At the r2SCAN+SOC level, Al4Pd2Au in Cmmm, #65 shows a volume of 15.8 Å³ per atom. At the r2SCAN with HSE06 band edges level, the Y3Ge5/GaN(10-10) interface (remark: this method failed its lab check) shows an electron barrier of 0.90 eV and a hole barrier of 2.25 eV. At the r2SCAN+SOC level, TiBaN2 in I-42d, #122 (at 5 GPa) shows a volume of 16.3 Å³ per atom. According to vdW-DF3-opt2, Al2Zr in P6/mmm, #191 (-4.5% uniaxial strain along [1-100]) has a lowest optical phonon at the zone centre (negative if imaginary) of 134.4 cm⁻¹. At the r2SCAN level, SnGaIr2La in P4/nmm, #129 shows a mean Bader basin volume (La) of 21.4 Å³, a mean Bader basin volume (Ir) of 24.3 Å³, a mean Bader basin volume (Ga) of 14.2 Å³ and a mean Bader basin volume (Sn) of 18.4 Å³. At the HSE06+D3 level, C5N4 in R3c, #161 (at 3 GPa) shows a volume of 12.4 Å³ per atom. According to r2SCAN, Pt6TiSm in P4/mmm, #123 has a volume of 16.4 Å³ per atom. At the r2SCAN level, a neutral O vacancy in MgZn7O8 in P3m1 (site 3d at 0.5 0.5 0.38, O-rich) shows a defect formation energy of 4.11 eV. At the r2SCAN level, Pb2O3 in P2_1/c, #14 shows a mean linear thermal expansion (100 K) of 4.0 ppm/K, a mean linear thermal expansion (200 K) of 6.1 ppm/K, a mean linear thermal expansion (300 K) of 7.1 ppm/K, a mean linear thermal expansion (400 K) of 7.6 ppm/K, a mean linear thermal expansion (500 K) of 7.9 ppm/K and a mean linear thermal expansion (700 K) of 8.1 ppm/K. At the r2SCAN+rVV10 level, Cd2Rb3Cl7 in I4/mmm, #139 shows a hole mass (in the ab plane) of 1.3 m_e and a hole mass (along c) of 30 m_e. According to r2SCAN, Mg7Ga5Sn in Imm2 has a permittivity at 633 nm (ε1) of -33 and a permittivity at 633 nm (ε2) of 21. At the r2SCAN + spin-orbit coupling level, Ca2GeS3 in Immm, #71 shows a valence spin splitting of 0.00 meV, a valence spin splitting coefficient α of 0.00 eV Å, a conduction spin splitting of 0.00 meV and a conduction spin splitting coefficient α of 0.00 eV Å.